Y4C3 (I-43d, #220)
functional: HSE
a-axis lattice constant: 7.855 angstrom
ρ_calc: 5.367 g/cm3
average nearest-neighbor distance ⟨dNN⟩: 2.424 angstrom
shortest Y–neighbor distance in the first coordination shell: 2.424 angstrom
longest Y bond length in the first coordination shell: 2.424 angstrom

AgMnPdO4 (Imma), at 600 K
functional: r2SCAN+U
cubic anharmonicity of the forces at classical thermal amplitudes as a percentage of the harmonic term: 23
percent of heat-carrying phonon scattering due to four-phonon processes: 12
100 × κC/(κP + κC): 18

MgFeGe2O6 (P21/c, #14)
functional: r2SCAN+U
E_hull: 18 meV per atom
ρ_calc: 4.61 g/cm3

Ba2CoO4 (Pnma, #62)
functional: r2SCAN+U shifted to the HSE06 gap
threshold energy for direct absorption of 1 per micrometer: 3.23 eV
computed onset energy in excess of the band gap Eg: 0.04 eV
threshold energy for direct absorption of 10 per micrometer: 3.40 eV
linear absorption coefficient (direct transitions, 589 nm): 0.00 per μm
ideal solar cell efficiency η (thickness L = 0.5 μm, direct absorption): 2.6 %

IrP2 (P21/c)
functional: r2SCAN+U+rVV10
atomic volume: 15.2 A^3/atom

CoSnO3 (R-3, #148), 600 K
functional: r2SCAN+U
median mean free path (MFP) of heat-conducting phonons: 32 nm
median group velocity of heat-carrying phonons: 3.2 km s⁻¹
median τph (heat carriers): 7.7 ps

Zr6NbZn (Fmmm, #69)
functional: r²SCAN
ε1 at 633 nm: -7.5
imaginary part of the dielectric function at 633 nm: 23

LaRu2As2 (I4/mmm, #139)
functional: r²SCAN
stiffness matrix element C11: 243 GPa
stiffness matrix element C12: 101 GPa
stiffness matrix element C13: 80.0 GPa
stiffness matrix element C33: 101 GPa
stiffness matrix element C44: 47.8 GPa
stiffness matrix element C66: 105 GPa

Li4IrPtGa2(0001) surface (R3m, #160)
functional: r²SCAN
surface formation energy: 0.74 J m⁻²

Bi2O2Te (I4/mmm, #139), O-site vacancy, at the chemical potential limit most favorable to the defect
functional: r2SCAN with HSE06 band edges
remark: further charges may be stable
E_f(q = +2, EF = E_VBM): 0.52 eV

Y2Zn6Ge3 (P-62m, #189)
functional: r²SCAN
stiffness matrix element C11: 165 GPa
stiffness matrix element C12: 56.2 GPa
stiffness matrix element C13: 48.5 GPa
stiffness matrix element C33: 164 GPa
stiffness matrix element C44: 55.1 GPa

AgGeF5 (C2/c, #15)
functional: r²SCAN
valence-band hole effective mass at an angle of 8° to the reciprocal axis c*: 20 m_e
hole mass along the b-axis: 25 m_e
mh at 8° to [100]: 48 m_e

CaPdIn2 (Cmcm, #63)
functional: r²SCAN
average Ca Bader charge: 1.38 e
average Pd Bader charge: -1.15 e
average In Bader charge: -0.12 e

Nb2VSe4 (C2/m, #12)
functional: r²SCAN
average Nb Bader charge: 1.31 e
average V Bader charge: 1.28 e
average Se Bader charge: -0.97 e

CuScSb2S5 (Cmc21, #36), Sc antisite on the Cu site
functional: r2SCAN+rVV10 with HSE06 band edges
number of singly occupied orbitals in the +2 charge state: 0.00
number of singly occupied orbitals in the +1 charge state: 1
number of singly occupied orbitals in the 0 charge state: 0.00
number of singly occupied orbitals in the -3 charge state: 1

silicon carbide (110) [F-43m] covered by magnesium(10-11)
functional: r2SCAN+rVV10
remark: this method failed a lab check: work of separation
work of interfacial separation: 2.30 J m⁻²

Ta0.33Nb0.3Ti0.25Ga0.12O2.255 glass
functional: r2SCAN+rVV10
remark: a learned potential made the glass
electronic dielectric constant: 4.40
εs: 19.2

TiMo2Ge6 (C222, #21)
functional: r²SCAN
enthalpy of formation: -0.18 eV/atom

tantalum trialuminide/gallium nitride (0001) interface
functional: r2SCAN with HSE06 band edges
remark: this method failed its lab check
electron Schottky barrier: 0.64 eV
hole Schottky barrier: 2.51 eV

Ti3C2Si (P63/mmc), Al substituting for Ti (6-fold site), 1 in 24
functional: rMS-RPBEl
remark: doubtful: it includes the strain energy of another functional's geometry
energy of substitution: 2.83 eV

hexagonal cadmium selenide (10-10) covered by actinium dihydride (111)
functional: r2SCAN+rVV10
remark: this method failed a lab check: work of separation
work of interfacial separation: 1.31 J m⁻²

HfCu2 (P6/mmm, #191), (0001) plane strained biaxially by +0.75%
functional: SG4
D(E) averaged from about 0.2 eV below to about 0.2 eV above EF: 0.504 states/eV per atom
mean magnitude of the group velocity on the Fermi surface: 4.456 10⁵ m/s
average in-plane stress (tensile positive): 1.583 GPa

Sn2SiGe5 (Cm, #8)
functional: vdW-DF2
remark: without LO-TO splitting
maximum zone-center phonon frequency (no LO-TO splitting): 311 cm^-1

Sc2MgPd4Ga (R-3m, #166)
functional: r²SCAN
wavelength of the dip in reflectivity: 460 nm
R at the reflectance dip: 33 %